Simulation summary

ZnCoTi(PO4)3 (R3c) (T/K = 300) was studied in r2SCAN+U, where its 100 × F_cubic/F_harmonic at classical thermal displacements equals 13, its % of heat-carrying phonon scattering from 4ph processes equals 16 and its percentage of lattice thermal conductivity from wave-like tunnelling equals 40.
Sc5MgGa4 (P4/mmm) was studied in r2SCAN, where its shear elastic modulus equals 37.4 GPa, its Young modulus equals 96.1 GPa, its Poisson's ratio (μ) equals 0.28, its D_calc equals 4.51 g/cc, its bulk modulus (K) equals 74.0 GPa and its A^U equals 4.3.